Compound & Space group & Functional & Remark & Result \\
\hline
In5AlAs3Bi3 & P3m1 & DFT-PBEsol & - & conventional cell volume (12 atoms) 382.5 Å³ \\
Nb3Ga2 & P4/mbm & DFT-PBEsol & - & conventional cell volume (10 atoms) 163.7 Å³ \\
YAu2Si2 & I4/mmm & hybrid DFT (HSE06) & - & conventional cell volume (Z = 2) 183.2 Å³ \\
Mn3Cr3O8 & R-3m & MACE-MPA-0 (machine-learned potential) & not the ground state & conventional cell volume (hexagonal axes) 483.0 Å³; number of atoms in the cell 42 \\
Cd3ZnO4 & R3m & DFT-PBEsol & - & conventional cell volume (hexagonal axes, 24 atoms) 358.5 Å³ \\
W2Ru3Al & P4/mmm & DFT-PBEsol & - & conventional cell volume (Z = 1) 84.60 Å³ \\
La2Ir3Ga & R-3m & PET-OMat-S (machine-learned potential) & - & conventional cell volume (hexagonal axes) 349.5 Å³; number of atoms in the cell 18 \\
B2AlIn5Sb4As4 & Imm2 & PET-OMat-S (machine-learned potential) & - & conventional cell volume 872.3 Å³; number of atoms in the cell 32 \\
LuPdSn2 & P4/nmm & DFT-PBEsol & - & conventional cell volume (8 atoms) 172.1 Å³ \\
defect chalcopyrite CdGa2S4 & - & HISS & - & conventional cell volume (Z = 2) 317.6 Å³ \\
GeF2 & P2_12_12_1 & r²SCAN+D4 & - & conventional cell volume 187.7 Å³; number of atoms in the cell 12; volume per atom 15.64 Å³ \\
Mg3ZrTi2N6 & C2/m & r²SCAN-L & - & conventional cell volume (24 atoms) 247.5 Å³ \\